Simulation summary

[r2SCAN+rVV10] C12H14Fe2N4O4S2 [P-1, No. 2]: energy above the convex hull = 306 meV/atom, crystal binding energy relative to isolated atoms = 4.72 eV per atom, crystallographic density Dx = 1.87 g/cm^3
[TPSS] ScPO4 [P2/c] (remark: doubtful: it includes the strain energy of another functional's geometry): E_f = -2.6 eV per atom